Calculated properties

r2SCAN+U gives BaSrMn2O6 (P63/mmc) (at 600 K) an intragrain lattice thermal conductivity along a for a grain size of 100 nm of 2.1 W m⁻¹ K⁻¹, a phonon thermal conductivity in the b direction inside one 100 nm grain of 2.1 W m⁻¹ K⁻¹ and an intragrain lattice thermal conductivity along c for a grain size of 100 nm of 2.6 W m⁻¹ K⁻¹. DFT (r2SCAN) predicts that Pd2Pt7CuSb2 (Cmmm, No. 65) has an unscreened plasma frequency of 3.27 eV, a root-mean-square Fermi velocity of 3.16 ×10⁵ m/s, a ρ_0λ product of 17.3 ×10⁻¹⁶ Ω m², a lowest Drude plasma frequency of 3.06 eV, a ħω_p (max) of 3.41 eV and a resistivity × MFP along the best axis of 15.5 ×10⁻¹⁶ Ω m². DFT (PBEsol) gives Fr2CdH4 (I4/mmm) (on the lattice of Fr2MgH4) a lowest ω_opt(Γ) (< 0 if imaginary) of 48.74 1/cm, a one-third of the trace of the high-frequency dielectric tensor of 5.432, a mean long-wavelength refractive index of 2.331 and a birefringence Δn (n_e − n_o) of -0.234. r2SCAN+D3(BJ) gives H5NBr2 (Imm2, No. 44) (at 4 GPa) a lowest ω_opt(Γ) (< 0 if imaginary) of 91.74 1/cm. DFT (r2SCAN) gives LaNi5Si3 (Cmcm, No. 63) a ρ of 6.84 g cm⁻³, an energy above the convex hull of competing phases of -51 meV per atom, an energy of cohesion of 5.28 eV atom⁻¹ and a density of states at the Fermi level of 0.42 per eV per atom. r2SCAN + spin-orbit coupling gives Ti2TaPd9 (P4/mmm) an orbital magnetic moment of titanium with spins along c of -0.002 μ_B and an orbital magnetic moment of tantalum with spins along c of -0.022 μ_B. MS0 gives KIn3F4 (Pm) an atomic volume of 19.7 Å³/atom. DFT (r2SCAN) predicts that a V_Ta⁰ center in M-yttrium orthotantalate (C2/c, No. 15) (Ta-rich) has an unrelaxed defect formation energy of 19.15 eV and a change in net magnetic moment of 1 μ_B. r2SCAN+rVV10 gives Ni5GeS2 (I4/mmm, No. 139) a shear modulus μ of 44.7 GPa, a Young's modulus (Y) of 110 GPa, a Poisson's ratio ν of 0.23, a ρ of 6.67 g cm⁻³, a B of 58.2 GPa and a universal anisotropy index A^U of 1.9. r2SCAN+U gives a (31-1) slab of Ca2V3O8 (C2/m, No. 12) a H2O adsorption energy (ΔE_ads) at a cationic metal or metalloid center of -0.93 eV, a CO adsorption energy (ΔE_ads) at a cationic metal or metalloid center of -0.28 eV and an E_ads(CO) − E_ads(H2O) on a metal or metalloid ion of 0.65 eV. r2SCAN+U shifted to the HSE06 gap gives K2FeCr2O8·2H2O (P-1, No. 2) a computed blueshift of the absorption onset from the bandgap of 0.05 eV and a maximum theoretical PV efficiency for a 0.5-micrometer-thick absorber (direct absorption only) of 14.7 %. Boltzmann equation in PBEsol predicts that CuGaSnSe4 (I-4, No. 82) (temperature: 300) has an average lattice thermal conductivity at 300 K from the Boltzmann transport equation (PBEsol) of 4.15 W m⁻¹ K⁻¹, a smallest eigenvalue of κ_lat (PBEsol, phonon BTE, T = 300 K) of 4.01 W m⁻¹ K⁻¹, a lattice thermal conductivity anisotropy κ_max/κ_min at 300 K (PBEsol, BTE) of 1.10, an average phonon linewidth-to-frequency ratio at 300 K from the Boltzmann transport equation with PBEsol of 1.21 % and a relative contribution of phonon coherences to the lattice thermal conductivity at 300 K (BTE, PBEsol) of 1.49 %.